## BeCdTe2 (Pmc21), (100) surface, top layer BeTe, then CdTe and, on the other side, top layer CdTe, then BeTe
r2SCAN+rVV10 results
mean E_surf: 0.36 J m-2
average isotropic surface stress (positive = tensile): 0.3 N/m

## Ag3Sn (I4/mmm), (112) surface, top layer Ag3Sn, then Ag3Sn
DFT-r2SCAN results
surface formation energy: 0.63 J m-2

## Ni2S3V (P21/m)
r2SCAN+rVV10 results
elastic constant C11: 49.3 GPa
elastic constant C12: 24.2 GPa
elastic constant C13: 34.5 GPa
elastic constant C22: 125 GPa
elastic constant C23: 36.5 GPa
elastic constant C33: 109 GPa

## Ge4Pd9Rb3Si2 (Imma)
DFT-r2SCAN results
crystallographic density D_x: 7.55 g/cm^3
E_hull (compound itself excluded from the hull): 43 meV/atom
cohesive energy (E_coh): 4.02 eV atom⁻¹
DOS at the Fermi level: 0.16 per eV per atom

## 2H-BaNiO3 (P63/mmc)
r2SCAN+U+rVV10 results
bulk modulus B: 104 GPa

## NbVIrPt (Pmmm)
DFT-r2SCAN results
mean V spin magnetic moment including the spin polarization it induces: 1.34 μB

## PbS3Sr2 (Immm)
WC results
average volume per atom: 26.7 Å³/atom

## Ti3Pd on an amorphous HfO2 substrate
DFT-r2SCAN results
remark: a learned potential made the glass
vacuum work function of the separated metal slab: 3.657 eV
work of separation with slabs frozen at the interface geometry: 3.844 J m-2

## MgMnSe2 (R3m)
r2SCAN+rVV10 results
energy above the convex hull: 33 meV/atom
cohesive energy (E_coh): 3.84 eV atom⁻¹
crystallographic density D_x: 3.88 g/cm^3

## V5Se2 (I4/mmm), +4.5% shear strain between [100] and [001]
PBEsol+DMFT results
largest screened d-shell local moment in the paramagnetic phase: 0.260 μB
maximum short-time (τ = 0) d-shell moment: 1.900 μB
quasiparticle mass enhancement 1/Z: 1.300

## CaGaSiY (Amm2)
SCAN results
remark: doubtful: it includes the strain energy of another functional's geometry
enthalpy of formation: -0.67 eV atom⁻¹

## Cd4SeTe4Zn (I-4m2)
vdW-DF results
enthalpy of formation: -0.46 eV atom⁻¹